We ran r2SCAN with HSE06 band edges on a Ta self-interstitial (Ta$_{\mathrm{i}}$) in lithium tantalum oxide LiTa$_{3}$O$_{8}$ [C2/c, no. 15] (at the defect's most favorable μ limit) (remark: further charges may be stable) and found that its defect formation energy at the valence band maximum (q = +5) is -17.36 eV, its defect formation energy at the valence band maximum (q = +3) is -9.66 eV, its defect formation energy at the valence band maximum (q = +2) is -5.50 eV and its defect formation energy at the valence band maximum (q = +1) is -0.88 eV.